Simulation summary

MACE-MPA-0 (machine-learned potential) run on Mg4Zn3O7 (No. 166) finished: volume of the conventional unit cell (hexagonal axes, Z = 3) = 415.4 Å³
SOGGA run on W3Fe (No. 166) finished: conventional cell volume (hexagonal axes, 12 atoms) = 174.2 Å³, volume per atom = 14.52 Å³
HSE06 run on Ti2GeAs3 (No. 115) finished: cell volume V (Z = 1) = 98.54 Å³
HSE06 run on Sr3SiCl2 (No. 71) finished: volume of the conventional unit cell = 381.5 Å³, number of atoms in the cell = 12, volume per atom = 31.79 Å³
PET-OMAD-S (machine-learned potential) run on Sc6Cu4AlIn (No. 139) finished: unit cell volume (24 atoms) = 427.8 Å³, volume per atom = 17.82 Å³
r2SCAN run on HfZrC (No. 12) finished: unit cell volume (12 atoms) = 201.8 Å³
rSCAN run on ScBN2 (No. 123) finished: unit cell volume (4 atoms) = 37.20 Å³
HSE06 run on Cs3SF (No. 221) finished: unit cell volume = 183.0 Å³, number of atoms in the cell = 5, volume per atom = 36.60 Å³
LDA run on Au4NCl (No. 119) finished: conventional cell volume (Z = 2) = 210.4 Å³
r2SCAN run on ordered Sc2Se2.5S0.5 (No. 12) finished: volume of the unit cell = 476.0 Å³, number of atoms in the cell = 20
r2SCAN run on ZrAuIn (P-62c) finished: cell volume V (18 atoms) = 366.5 Å³
PBEsol run on Zr2CuP2 (No. 194) finished: unit cell volume = 160.3 Å³, number of atoms in the cell = 10
r2SCAN run on Sc3Co8Cu (No. 160) finished: volume of the conventional unit cell (hexagonal axes, 36 atoms) = 476.3 Å³, volume per atom = 13.23 Å³
PBE run on Li2SbNbO6 (No. 148) finished: unit cell volume (hexagonal axes) = 324.2 Å³, number of formula units Z = 3
r2SCAN run on WRuNi2 (No. 123) finished: volume of the unit cell = 49.94 Å³, number of formula units Z = 1, volume per atom = 12.49 Å³
r2SCAN run on SiGe3O8 (P2) finished: volume of the unit cell = 104.9 Å³, number of formula units Z = 1